* Ca2AlTiSi2O9F [P-1]: r2SCAN shifted to the HSE06 gap refractive index at 589 nm (at 42° from c) 1.79, refractive index at 589 nm (at 48° from a) 1.80, refractive index at 589 nm (at 3° from b) 1.89